Simulation summary

We ran r2SCAN+U on CrP$_{2}$O$_{6}$ (C2, monoclinic) (remark: the magnetic order is undecided) and found that its total spin moment is 4.00 μB per formula unit.
When CrAgGeS$_{4}$ (Imma, orthorhombic) is calculated with r2SCAN, the total magnetization per formula unit is 0.00 μB.
We ran r2SCAN+rVV10 on Li3SmAt6 (C2/m) (remark: 4f moments left out) and found that its total spin moment is 0.00 μB/formula unit.
We ran PBEsol on Al$_{2}$CoPt (Fm$\bar{3}$m, cubic) (remark: other calculations of this phase find no net moment) and found that its total magnetic moment is 0.96 μB per formula unit.
When Ca$_{2}$Sr$_{2}$P$_{3}$ (C2/m, monoclinic) is calculated with r2SCAN+rVV10, the total moment μ$_{tot}$ is 0.00 μB per formula unit.
We ran PBEsol on IrCo$_{5}$MoW (Amm2, orthorhombic) (remark: another spin order may be lower) and found that its total magnetic moment is 1.46 μB/formula unit.
We ran optB88-vdW+U+SOC on LaFeO3 (Imma) (remark: other calculations of this phase find no net moment) and found that its total spin moment per formula unit is 5.00 μB.
We ran HSE06 on Al$_{2}$Be$_{6}$O$_{9}$ (P31m, trigonal) and found that its total spin moment is 0.00 μB per formula unit.
When MnCu2Sb (Fm-3m) is calculated with r2SCAN (remark: another spin order may be lower), the total magnetization per formula unit is 4.17 μB.
We ran r2SCAN on ThB$_{4}$ (P4/mbm, tetragonal) and found that its net magnetic moment is 0.00 μB per formula unit.
When PaCo4Te (R3m) is calculated with r2SCAN, the total spin moment is 5.02 μB per formula unit.
When InTiSc$_{2}$O$_{6}$ (R3, rhombohedral) is calculated with PBEsol (remark: another spin order may be lower), the total spin moment is 0.96 μB per formula unit.